Calculated properties

Crystal	Space group	Functional	Result
YHf3S6	C2/m	DFT-r2SCAN	unit cell volume 430.6 Å³; number of atoms in the cell 20; volume per atom 21.53 Å³
Li$_5$AuO$_4$	C2/m	DFT-PBE	volume of the conventional unit cell 210.2 Å³; number of formula units Z 2
α-HScO2	Pnma	DFT-r2SCAN	volume of the conventional unit cell (Z = 4) 158.3 Å³; volume per atom 9.894 Å³
ordered ZnS$_{0.2}$Se$_{0.4}$Te$_{0.4}$	R3m	Stillinger-Weber (force field)	unit-cell volume (hexagonal axes) 737.4 Å³; number of atoms in the cell 30